Simulation summary

Al$_{0.51}$Si$_{0.29}$Ca$_{0.2}$O$_{1.54}$ glass was studied in r²SCAN+rVV10 (remark: a learned potential made the glass), where its vibrational entropy at 300 K equals 1.83 k_B per atom and its zero-point energy equals 90.4 meV/atom. amorphous Al0.47Si0.21Hf0.19Ti0.13O1.765 was studied in r²SCAN+rVV10 (remark: a learned potential made the glass), where its vibrational entropy at 300 K equals 1.84 k_B per atom and its zero-point energy equals 87.4 meV/atom. Within r²SCAN+rVV10, Te$_{0.76}$As$_{0.1}$Se$_{0.08}$Ge$_{0.06}$ glass (remark: a learned potential made the glass) is found to have a vibrational entropy at 300 K of 5.93 k_B per atom and a zero-point energy of 18.6 meV/atom. Si-B-C glass (42 at.% B and 6 at.% C, balance Si, mass density 2.485 g cm⁻³) was studied in r²SCAN+rVV10 (remark: a learned potential made the glass), where its vibrational entropy at 300 K equals 1.73 k_B per atom and its zero-point energy equals 86.2 meV/atom. SiCNH glass (atomic ratio Si:C:N:H = 24:48:11:17, mass density 2.018 g cm⁻³) was studied in r²SCAN+rVV10 (remark: a learned potential made the glass), where its vibrational entropy at 300 K equals 1.107 k_B per atom and its zero-point energy equals 151 meV/atom. amorphous Al80B20 oxide was studied in r²SCAN+rVV10 (remark: a learned potential made the glass), where its vibrational entropy at 300 K equals 1.49 k_B per atom and its zero-point energy equals 99.3 meV/atom. Ge$_{0.27}$Se$_{0.26}$Te$_{0.26}$S$_{0.21}$ glass was studied in r²SCAN+rVV10 (remark: a learned potential made the glass), where its vibrational entropy at 300 K equals 4.76 k_B per atom and its zero-point energy equals 30.0 meV/atom. non-crystalline Co$_{0.76}$B$_{0.24}$ was studied in r²SCAN (remark: a learned potential made the glass), where its vibrational entropy at 300 K equals 2.93 k_B per atom and its zero-point energy equals 50.7 meV/atom. Within r²SCAN+rVV10, Te-Ge-Se glass (30 at.% Ge and 30 at.% Se, balance Te) (remark: a learned potential made the glass) is found to have a vibrational entropy at 300 K of 5.32 k_B per atom and a zero-point energy of 23.7 meV/atom. amorphous Hf70Ta30 oxide was studied in r²SCAN+rVV10 (remark: a learned potential made the glass), where its vibrational entropy at 300 K equals 2.45 k_B per atom and its zero-point energy equals 68.8 meV/atom. Within r²SCAN+rVV10, S$_{0.49}$Se$_{0.33}$Ga$_{0.18}$ glass (remark: a learned potential made the glass) is found to have a vibrational entropy at 300 K of 4.29 k_B per atom and a zero-point energy of 35.5 meV/atom. Within r²SCAN+rVV10, amorphous Si65H35 at 2.146 g/cm³ (remark: a learned potential made the glass) is found to have a vibrational entropy at 300 K of 1.86 k_B per atom and a zero-point energy of 113 meV/atom.